crystal; space group; system; functional; frequency below which heat is carried (50%) [cm-1]; frequency below which heat is carried (90%) [cm-1]
Ba2Fe3O8Y; #123; 600 K; r2SCAN+U; 76; 350
α-Al2S4Zn; -; 300 K; DFT-r2SCAN; 61; 177
C15 Cr2Ti; -; 300 K; DFT-r2SCAN; 157; 257
MgGaAlTeSe3; P1; at 600 K; r2SCAN+rVV10; 37; 84